Q: What does r2SCAN give for the (11-26) surface of rhombohedral intermetallic HfTi4Mn2 (R-3m)?
A: The workfunction is 3.4 eV.

Task: estimate the r2SCAN result for the (103) surface of tetragonal Ba2NbO4 (barium niobium oxide) (I4/mmm) (top layer O, then O and Ba).
Answer: workfunction 3.4 eV

Task: estimate the r2SCAN result for rhombohedral MgNiO3 (magnesium nickel oxide) (R-3).
Answer: volumetric mass density 4.69 g/cc, energy relative to competing phases 16 meV/atom and atomization energy per atom 4.72 eV per atom

Q: What does r2SCAN+rVV10 give for monoclinic TlCsGeOS2 (C2/m)?
A: The formation energy per atom is -1.1 eV per atom.

Q: What does r2SCAN give for ZrCu4Zn4 (I4/mmm)?
A: The average Bader volume of Zr is 13.6 Å³, the average Bader volume of Cu is 14.2 Å³ and the average Bader volume of Zn is 13.8 Å³.

Q: What does r2SCAN give for tetragonal intermetallic Nb2VPd (P4/mmm)?
A: The stiffness coefficient c11 is 247 GPa, the stiffness coefficient c12 is 164 GPa, the stiffness coefficient c13 is 164 GPa, the stiffness coefficient c33 is 229 GPa, the stiffness coefficient c44 is 24.0 GPa and the stiffness coefficient c66 is 22.4 GPa.

Task: estimate the PBEsol result for trigonal Cs2SiH6 (P-3m1).
Answer: average volume per atom 15 Å³/atom

Q: What does r2SCAN give for tetragonal intermetallic Zr4RhGa (I422)?
A: The magnetic moment per atom is 0.0 μB/atom.